Computed values

Within DFT (r2SCAN), Cu2BaO3 (#65) (T/K = 600) is found to have a median mean free path of heat-carrying phonons of 9.0 nm, a median group velocity v_g of the heat carriers of 2.9 km/s and a τ_median of heat-conducting phonons of 3.5 ps.